monoclinic Ag1 Br6 In1 Rb2 (P2₁/c)
functional: r2SCAN+rVV10
Rb 4p PDOS per atom integrated over occupied states: 6.0
rubidium 4p band centre (filled states only, valence band top at zero): -9.63 eV
Ag 4d PDOS per atom integrated over occupied states: 9.9
silver 4d band centre (filled states only, valence band top at zero): -2.24 eV
In 5s PDOS per atom integrated over occupied states: 0.9
indium 5s band centre (filled states only, valence band top at zero): -6.12 eV

monoclinic Al1 Ni2 Pd8 (C2/m)
functional: DFT (r2SCAN)
electric field gradient Vzz at Ni: 2.58 ×10²¹ V/m²
quadrupole asymmetry parameter for nickel: 0.86
Ni quadrupolar coupling constant CQ (absolute value): 10.1 MHz
highest NQR transition frequency for Ni: 5.64 MHz
electric field gradient Vzz at Al: -0.77 ×10²¹ V/m²
quadrupole asymmetry parameter for aluminum: 0.32

triclinic C₁₂H₁₅NO₄S (P-1)
functional: hybrid DFT (HSE06)
computed minimum vertical gap between the valence and conduction bands: 4.36 eV
computed Eg (with SOC): 4.27 eV

LaMgFeAl2 (P4/mmm)
functional: DFT (r2SCAN)
bulk elastic modulus: 63 GPa